| Compound | Space group | Case | Theory | Result |
|---|---|---|---|---|
| orthorhombic Ag2SiTe3 | Cmc21 | - | HSE06 with spin–orbit coupling | undoped conductivity over relaxation time (a, 600 K) 4.7e-05 ×10¹⁸ per Ω m s; undoped conductivity over relaxation time (a, 900 K) 0.0040 ×10¹⁸ per Ω m s; undoped conductivity over relaxation time (b, 600 K) 5.4e-05 ×10¹⁸ per Ω m s; undoped conductivity over relaxation time (b, 900 K) 0.0048 ×10¹⁸ per Ω m s; undoped conductivity over relaxation time (c, 600 K) 0.00011 ×10¹⁸ per Ω m s; undoped conductivity over relaxation time (c, 900 K) 0.0088 ×10¹⁸ per Ω m s |
| cubic Nb6OsPt | Pm-3 | osmium-189 Mössbauer spectra | r²SCAN | isomer shift against a source of ¹⁸⁹Ir (Os) -1.44 mm/s; quadrupole coupling (Os) 0.00 mm/s |
| Zn2TeSe | I-42d | holes | HSE06 with spin–orbit coupling | highest power factor over relaxation time (300 K) 6.2 ×10¹⁰ W/(m K² s); highest power factor over relaxation time (600 K) 19 ×10¹⁰ W/(m K² s); highest power factor over relaxation time (900 K) 36 ×10¹⁰ W/(m K² s) |
| monoclinic CrGe2LiO6 | C2/c | - | r2SCAN+U | elastic constant (C46) -6.8 GPa |
| orthorhombic BiK3P2S8 | P212121 | - | r2SCAN shifted to the HSE06 gap with spin–orbit coupling | refractive index at 589 nm (along a) 2.41; refractive index at 589 nm (along b) 2.37; refractive index at 589 nm (along c) 2.49 |
| Ir2HfAl | I4/mmm | - | r²SCAN | resistivity at 300 K (a) 140 μΩ cm; resistivity at 300 K (c) 4.1 μΩ cm |
| rhombohedral COSe | R3m | lattice parameters set to COS values | HSE06+BSE | binding energy of the lowest direct exciton 3.291 eV; energy of the lowest bright exciton 4.218 eV |
| tetragonal C10H6Cl6CoN2 | P-4b2 | - | r2SCAN+rVV10 | elastic constant (C11) 27.2 GPa; elastic constant (C12) 13.1 GPa; elastic constant (C13) 9.3 GPa; elastic constant (C33) 38.3 GPa; elastic constant (C44) 4.8 GPa; elastic constant (C66) 16.2 GPa |
| tetragonal Al2Co3Nb | P4/mmm | - | r²SCAN | shear modulus 107 GPa; Young's modulus 263 GPa; Poisson ratio 0.23; density 7.18 g/cm³; hydrostatic bulk modulus 160 GPa; universal anisotropy index 0.48 |
| Pd2Cu4Au3 | C2/m | - | r²SCAN | mean Bader basin volume (Pd) 15.6 Å³; mean Bader basin volume (Cu) 11.1 Å³; mean Bader basin volume (Au) 17.8 Å³ |
| monoclinic B3F5O2 | P21 | - | G0W0 from r2SCAN | theoretical least direct gap by G0W0 with spin-orbit coupling 13.56 eV; theoretical excess of the least direct gap over the band gap by G0W0 with spin-orbit coupling 0.03 eV |
| orthorhombic GaLaSe5Sr2 | Cmc21 | - | r2SCAN+rVV10 shifted to the HSE06 gap | theoretical onset above band gap 0.14 eV; onset of direct absorption at 10 per μm 3.60 eV; direct absorption at 589 nm 1.2 per μm; efficiency of an ideal solar cell 0.5 μm thick by direct absorption 19.7 % |